Computed values

[phonons alone in r2SCAN, at 300 K] Ti2NbAl (space group Cmcm): electron mean free path λ at 300 K (r2SCAN, with any SOC correction) = 2.9 nm, intrinsic (phonon-limited) resistivity ρ at 300 K = 66.12 μΩ·cm